r2SCAN with spin–orbit coupling gives holes in PbS (Pm-3m) (remark: The undoped crystal's own electrons and holes change the coefficient by 10 μV/K or more up to 10²¹ per cm³ at 300 K, up to 10²¹ at 600 K and up to 10²¹ at 900 K, and the second set's often at heavier doping and lower temperature too. Those values hang on the overlap, and on giving electrons and holes the same relaxation time. r2SCAN can close a real gap. HSE06 gives these bands no gap) a Seebeck coefficient at 600 K and a carrier concentration of 1e+18 cm⁻³ of 70 μV K⁻¹, a Seebeck coefficient at 600 K and a carrier concentration of 1e+19 cm⁻³ of 70 μV K⁻¹, a Seebeck coefficient at 600 K and a carrier concentration of 1e+20 cm⁻³ of 71 μV K⁻¹ and a Seebeck coefficient at 600 K and a carrier concentration of 1e+21 cm⁻³ of 73 μV K⁻¹.

HSE06 with spin–orbit coupling gives conduction electrons in ZnLa₂O₄ (Pnma, No. 62) a Seebeck coefficient at 600 K and a carrier concentration of 1e+18 cm⁻³ of -514 μV K⁻¹, a Seebeck coefficient at 600 K and a carrier concentration of 1e+19 cm⁻³ of -318 μV K⁻¹ and a Seebeck coefficient at 600 K and a carrier concentration of 1e+20 cm⁻³ of -141 μV K⁻¹.